{"compound": "RbSn₂Br₅", "space_group": "I4/mcm, No. 140", "method": "vdW-DF3-opt2", "volume of the unit cell (Z = 4) [Å³]": 1000, "volume per atom [Å³]": 31.25}
{"compound": "InAl3PAs3", "space_group": "P3m1", "method": "CHGNet 0.3.0+D3(BJ) (machine-learned potential)", "unit-cell volume [Å³]": 184.9, "number of atoms in the cell": 8}
{"compound": "MgZn₂Se₃", "space_group": "Cmc2₁, No. 36", "method": "HSEsol", "cell volume (Z = 4) [Å³]": 564.2}
{"compound": "MgC₂O₄", "space_group": "P2₁/c, No. 14", "method": "HSE06 hybrid DFT", "cell volume (Z = 2) [Å³]": 145.2, "volume per atom [Å³]": 10.37}
{"compound": "LiAg₂SbS₄", "space_group": "I4̄, No. 82", "method": "HSE12s", "unit cell volume (16 atoms) [Å³]": 377.2}
{"compound": "orthorhombic Ti₂NbAl", "method": "r2SCAN meta-GGA", "cell volume [Å³]": 268.0, "number of atoms in the cell": 16}
{"compound": "NaLi₄CuN₂", "space_group": "P6/mmm, No. 191", "method": "HSE06 hybrid DFT", "unit-cell volume (Z = 1) [Å³]": 95.36}
{"compound": "Ti₂WB₆", "space_group": "R3̄m, No. 166", "method": "rMS-RPBEl", "unit cell volume (hexagonal axes, 27 atoms) [Å³]": 232.4, "volume per atom [Å³]": 8.608}
{"compound": "ScMnO₃", "space_group": "R3̄c, No. 167", "method": "MACE-MPA-0 (machine-learned potential)", "unit cell volume (hexagonal axes, 30 atoms) [Å³]": 329.3, "volume per atom [Å³]": 10.98}
{"compound": "Sn4GeSTe4", "space_group": "R3m", "method": "PET-OMat-S (machine-learned potential)", "unit cell volume (hexagonal axes, 30 atoms) [Å³]": 921.1, "volume per atom [Å³]": 30.70}
{"compound": "Mg₄WTe₃O₁₆", "space_group": "C2, No. 5", "method": "HSE06 hybrid DFT", "volume of the conventional unit cell [Å³]": 525.5, "number of atoms in the cell": 48}
{"compound": "BeCO₃", "space_group": "I4₁/acd, No. 142", "method": "r2SCAN meta-GGA", "unit-cell volume (Z = 16) [Å³]": 824.0, "volume per atom [Å³]": 10.30}